* Pt5Au [P4/mmm, tetragonal]: PET-OMAD-S (machine-learned potential) volume of the unit cell (Z = 1) 91.84 Å³